Calculations on tetragonal Ta₃Ir₄Al in P4/mmm, tetragonal with r²SCAN yield a convex hull distance ΔE_hull of 6 meV per atom, a cohesive energy per atom of 7.77 eV per atom, a N(EF) of 0.57 per eV per atom, a Sommerfeld parameter γ from the bare DOS at EF of 10.80 mJ/(mol K²), a mass per unit volume of 18.25 g/cm3 and a formation energy with SOC of -0.766 eV per atom.
Calculations on Hg2CdSe3 in Cc with r2SCAN+rVV10 yield a convex hull distance ΔE_hull of 20 meV per atom, a cohesive energy per atom of 2.21 eV per atom, a N(EF) of 0.004 per eV per atom, a Sommerfeld parameter γ from the bare DOS at EF of 0.054 mJ/(mol K²), a mass per unit volume of 7.21 g/cm3 and a formation energy with SOC of -0.399 eV per atom.
Calculations on tetragonal TiFeGa₂ in P4/mmm, tetragonal with r²SCAN yield a convex hull distance ΔE_hull of 15 meV per atom, a cohesive energy per atom of 4.12 eV per atom, a N(EF) of 0.27 per eV per atom, a Sommerfeld parameter γ from the bare DOS at EF of 2.60 mJ/(mol K²) and a mass per unit volume of 7.04 g/cm3.
With r²SCAN, we obtain for cubic EuFe₄Sb₁₂ in Im-3, cubic a convex hull distance ΔE_hull of 40 meV per atom, a cohesive energy per atom of 3.13 eV per atom, a N(EF) of 0.33 per eV per atom, a Sommerfeld parameter γ from the bare DOS at EF of 13.3 mJ/(mol K²), a mass per unit volume of 7.83 g/cm3 and a formation energy with SOC of -0.106 eV per atom.
Calculations on Zr₂TlC MAX phase with r²SCAN yield a convex hull distance ΔE_hull of 0.0 meV per atom, a cohesive energy per atom of 6.02 eV per atom, a N(EF) of 0.28 per eV per atom, a Sommerfeld parameter γ from the bare DOS at EF of 2.64 mJ/(mol K²), a mass per unit volume of 8.93 g/cm3 and a formation energy with SOC of -0.777 eV per atom. When it is measured, the density is 9.17 g/cm³ (M2AX (211 MAX phase), theoretical density from lattice parameters).
Calculations on tetragonal PdAgSn₄ in P4/mmm, tetragonal with r²SCAN yield a convex hull distance ΔE_hull of 69 meV per atom, a cohesive energy per atom of 3.43 eV per atom, a N(EF) of 0.38 per eV per atom, a Sommerfeld parameter γ from the bare DOS at EF of 5.34 mJ/(mol K²), a mass per unit volume of 7.92 g/cm3 and a formation energy with SOC of -0.095 eV per atom.
With r²SCAN, we obtain for tetragonal SrCoRhGe₂ in I-4m2, tetragonal a convex hull distance ΔE_hull of 30 meV per atom, a cohesive energy per atom of 4.52 eV per atom, a N(EF) of 0.29 per eV per atom, a Sommerfeld parameter γ from the bare DOS at EF of 3.40 mJ/(mol K²) and a mass per unit volume of 7.14 g/cm3.
With r²SCAN, we obtain for orthorhombic Y₄Ge₃Si in Pmm2, orthorhombic a convex hull distance ΔE_hull of 5 meV per atom, a cohesive energy per atom of 5.05 eV per atom, a N(EF) of 0.44 per eV per atom, a Sommerfeld parameter γ from the bare DOS at EF of 8.32 mJ/(mol K²) and a mass per unit volume of 5.56 g/cm3.
With r²SCAN, we obtain for trigonal TiNi₃Al₂ in P-3m1, trigonal a convex hull distance ΔE_hull of 11 meV per atom, a cohesive energy per atom of 4.94 eV per atom, a N(EF) of 0.55 per eV per atom, a Sommerfeld parameter γ from the bare DOS at EF of 7.74 mJ/(mol K²) and a mass per unit volume of 6.28 g/cm3.
Calculations on Ti5Ta in Cm with r²SCAN yield a convex hull distance ΔE_hull of 55 meV per atom, a cohesive energy per atom of 5.18 eV per atom, a N(EF) of 1.02 per eV per atom, a Sommerfeld parameter γ from the bare DOS at EF of 14.40 mJ/(mol K²), a mass per unit volume of 6.66 g/cm3 and a formation energy with SOC of 0.052 eV per atom.
With r²SCAN, we obtain for Ag5Se2F2 in C2/m a convex hull distance ΔE_hull of 58 meV per atom, a cohesive energy per atom of 2.91 eV per atom, a N(EF) of 0.35 per eV per atom, a Sommerfeld parameter γ from the bare DOS at EF of 7.38 mJ/(mol K²) and a mass per unit volume of 6.68 g/cm3.
With r2SCAN+rVV10, we obtain for orthorhombic Ag₂SbTeSe₂ in Cmc2₁, orthorhombic a convex hull distance ΔE_hull of 145 meV per atom, a cohesive energy per atom of 2.87 eV per atom, a N(EF) of 0.45 per eV per atom, a Sommerfeld parameter γ from the bare DOS at EF of 6.36 mJ/(mol K²), a mass per unit volume of 5.79 g/cm3 and a formation energy with SOC of -0.029 eV per atom.
Calculations on orthorhombic Y₂Rh₂Cu in Immm, orthorhombic with r²SCAN yield a convex hull distance ΔE_hull of 27 meV per atom, a cohesive energy per atom of 5.28 eV per atom, a N(EF) of 0.52 per eV per atom, a Sommerfeld parameter γ from the bare DOS at EF of 6.15 mJ/(mol K²) and a mass per unit volume of 7.71 g/cm3.
Calculations on orthorhombic CaPd₄As₂ in Cmmm, orthorhombic with r²SCAN yield a convex hull distance ΔE_hull of 49 meV per atom, a cohesive energy per atom of 4.12 eV per atom, a N(EF) of 0.39 per eV per atom, a Sommerfeld parameter γ from the bare DOS at EF of 6.37 mJ/(mol K²) and a mass per unit volume of 8.21 g/cm3.
With r²SCAN, we obtain for PdCu2Au in Pmmn a convex hull distance ΔE_hull of 13 meV per atom, a cohesive energy per atom of 3.95 eV per atom, a N(EF) of 0.27 per eV per atom, a Sommerfeld parameter γ from the bare DOS at EF of 2.56 mJ/(mol K²), a mass per unit volume of 12.93 g/cm3 and a formation energy with SOC of -0.134 eV per atom.
With r²SCAN, we obtain for rhombohedral Sc₈OS₃ in R-3m, rhombohedral a convex hull distance ΔE_hull of 95 meV per atom, a cohesive energy per atom of 5.16 eV per atom, a N(EF) of 0.65 per eV per atom, a Sommerfeld parameter γ from the bare DOS at EF of 18.4 mJ/(mol K²) and a mass per unit volume of 3.36 g/cm3.
With r²SCAN, we obtain for orthorhombic La₅CoZn₂ in Pbam, orthorhombic a convex hull distance ΔE_hull of 27 meV per atom, a cohesive energy per atom of 3.59 eV per atom, a N(EF) of 1.07 per eV per atom, a Sommerfeld parameter γ from the bare DOS at EF of 20.16 mJ/(mol K²) and a mass per unit volume of 6.38 g/cm3.
Calculations on BaCd2BiSb in P3m1 with r2SCAN+rVV10 yield a convex hull distance ΔE_hull of 3 meV per atom, a cohesive energy per atom of 2.65 eV per atom, a N(EF) of 0.018 per eV per atom, a Sommerfeld parameter γ from the bare DOS at EF of 0.20 mJ/(mol K²), a mass per unit volume of 6.96 g/cm3 and a formation energy with SOC of -0.603 eV per atom.
Calculations on MgPdPtZn in I-4m2 with r²SCAN yield a convex hull distance ΔE_hull of 19 meV per atom, a cohesive energy per atom of 3.98 eV per atom, a N(EF) of 0.20 per eV per atom, a Sommerfeld parameter γ from the bare DOS at EF of 1.88 mJ/(mol K²), a mass per unit volume of 11.06 g/cm3 and a formation energy with SOC of -0.713 eV per atom.
With r²SCAN, we obtain for cubic Sc₂NiAg in Fm-3m, cubic a convex hull distance ΔE_hull of 58 meV per atom, a cohesive energy per atom of 4.20 eV per atom, a N(EF) of 0.74 per eV per atom, a Sommerfeld parameter γ from the bare DOS at EF of 6.96 mJ/(mol K²) and a mass per unit volume of 5.99 g/cm3.
With r²SCAN, we obtain for orthorhombic Ca₂AuSn₃ in Fmmm, orthorhombic a convex hull distance ΔE_hull of 115 meV per atom, a cohesive energy per atom of 3.46 eV per atom, a N(EF) of 0.31 per eV per atom, a Sommerfeld parameter γ from the bare DOS at EF of 4.44 mJ/(mol K²), a mass per unit volume of 6.26 g/cm3 and a formation energy with SOC of -0.568 eV per atom.
With r²SCAN, we obtain for tetragonal ScZr₉Al₂ in P4/mmm, tetragonal a convex hull distance ΔE_hull of 39 meV per atom, a cohesive energy per atom of 5.37 eV per atom, a N(EF) of 1.04 per eV per atom, a Sommerfeld parameter γ from the bare DOS at EF of 29.5 mJ/(mol K²) and a mass per unit volume of 5.83 g/cm3.
Calculations on trigonal Nb₃VGa₂C₂ in P3m1, trigonal with r²SCAN yield a convex hull distance ΔE_hull of 23 meV per atom, a cohesive energy per atom of 6.19 eV per atom, a N(EF) of 0.46 per eV per atom, a Sommerfeld parameter γ from the bare DOS at EF of 8.64 mJ/(mol K²) and a mass per unit volume of 7.41 g/cm3.
With r2SCAN+rVV10, we obtain for rhombohedral Li₃AmTe₃ in R-3, rhombohedral a convex hull distance ΔE_hull of 66 meV per atom, a cohesive energy per atom of 3.35 eV per atom, a N(EF) of 0.40 per eV per atom, a Sommerfeld parameter γ from the bare DOS at EF of 6.58 mJ/(mol K²), a mass per unit volume of 5.42 g/cm3 and a formation energy with SOC of -1.217 eV per atom.
Calculations on orthorhombic Sc₅IrPt₂ in Pbam, orthorhombic with r²SCAN yield a convex hull distance ΔE_hull of 43 meV per atom, a cohesive energy per atom of 5.85 eV per atom, a N(EF) of 0.65 per eV per atom, a Sommerfeld parameter γ from the bare DOS at EF of 12.32 mJ/(mol K²), a mass per unit volume of 8.65 g/cm3 and a formation energy with SOC of -1.012 eV per atom.
With r²SCAN, we obtain for orthorhombic V₄W₃Rh in Pmmm, orthorhombic a convex hull distance ΔE_hull of 51 meV per atom, a cohesive energy per atom of 6.18 eV per atom, a N(EF) of 0.63 per eV per atom, a Sommerfeld parameter γ from the bare DOS at EF of 11.92 mJ/(mol K²), a mass per unit volume of 12.55 g/cm3 and a formation energy with SOC of -0.169 eV per atom.
With r²SCAN, we obtain for Yb2SnNbO6 in C2/m a convex hull distance ΔE_hull of 245 meV per atom, a cohesive energy per atom of 5.82 eV per atom, a N(EF) of 1.06 per eV per atom, a Sommerfeld parameter γ from the bare DOS at EF of 25.0 mJ/(mol K²), a mass per unit volume of 7.60 g/cm3 and a formation energy with SOC of -2.748 eV per atom.
With r²SCAN, we obtain for monoclinic Mg₆Pt₅Ag in P2/m, monoclinic a convex hull distance ΔE_hull of 7 meV per atom, a cohesive energy per atom of 4.26 eV per atom, a N(EF) of 0.22 per eV per atom, a Sommerfeld parameter γ from the bare DOS at EF of 6.2 mJ/(mol K²), a mass per unit volume of 10.76 g/cm3 and a formation energy with SOC of -0.763 eV per atom.
With r²SCAN, we obtain for orthorhombic Y₂ZrNiCu₂Al₃ in Amm2, orthorhombic a convex hull distance ΔE_hull of 30 meV per atom, a cohesive energy per atom of 4.65 eV per atom, a N(EF) of 0.72 per eV per atom, a Sommerfeld parameter γ from the bare DOS at EF of 15.21 mJ/(mol K²) and a mass per unit volume of 5.52 g/cm3.
Calculations on tetragonal Ca₂NiZn₄Ga₃ in P-4m2, tetragonal with r²SCAN yield a convex hull distance ΔE_hull of 93 meV per atom, a cohesive energy per atom of 2.65 eV per atom, a N(EF) of 0.43 per eV per atom, a Sommerfeld parameter γ from the bare DOS at EF of 10.1 mJ/(mol K²) and a mass per unit volume of 5.58 g/cm3.
With r²SCAN, we obtain for cubic U₄Ru₇Ge₆ in Im-3m, cubic a convex hull distance ΔE_hull of 0.0 meV per atom, a cohesive energy per atom of 5.83 eV per atom, a N(EF) of 1.12 per eV per atom, a Sommerfeld parameter γ from the bare DOS at EF of 44.9 mJ/(mol K²), a mass per unit volume of 12 g/cm3 and a formation energy with SOC of -0.616 eV per atom.
Calculations on orthorhombic Gd₂Au in Pnma, orthorhombic with r²SCAN yield a convex hull distance ΔE_hull of 0.0 meV per atom, a cohesive energy per atom of 4.44 eV per atom, a N(EF) of 0.74 per eV per atom, a Sommerfeld parameter γ from the bare DOS at EF of 5.25 mJ/(mol K²), a mass per unit volume of 10.46 g/cm3 and a formation energy with SOC of -0.650 eV per atom.